DFT results

Nd8HgS9F8(001) surface (space group No. 139) by r2SCAN meta-GGA => surface energy 0.3 J/m2